First-principles data

## Cd4BeO5 (P1)
r²SCAN results
magnetic moment: 0.00 μB/formula unit

## Ta3Ge2C2 (R-3m)
r²SCAN results
magnetic moment: 0.00 μB/formula unit

## B-V₂O₅ (C2/c)
r²SCAN+rVV10 results
magnetic moment: 0.00 μB/formula unit

## KNa₂Li₂Bi₄ (Cm)
r²SCAN+rVV10 results
total magnetic moment: 0.00 μB per formula unit

## ScMnS₂ (P4/mmm)
r²SCAN+rVV10 results
remark: another spin order may be lower
net moment per formula unit: 4.39 μB

## Ta2S3 (Pm)
r²SCAN+rVV10 results
remark: the magnetic order is undecided
total magnetization: 0.09 μB per formula unit

## SrSnAs₂ (C2/c)
r²SCANh results
total magnetic moment: 0.00 μB per formula unit

## AcRh₂P₂ (I4/mmm)
r²SCAN results
magnetic moment: 0.00 μB/formula unit

## HfCr2Ga4 (I4/mmm)
r²SCAN results
total magnetic moment per formula unit: 0.00 μB

## Y2MnSe2S2 (Imma)
HSE results
remark: another spin order may be lower
total magnetic moment: 5.00 μB per formula unit

## FeZn₂InN (P4/mmm)
GGA-PBEsol results
remark: not the ground state
magnetic moment per formula unit: 0.55 μB

## trigonal K₂GeF₆
r²SCAN0 results
total magnetic moment per formula unit: 0.00 μB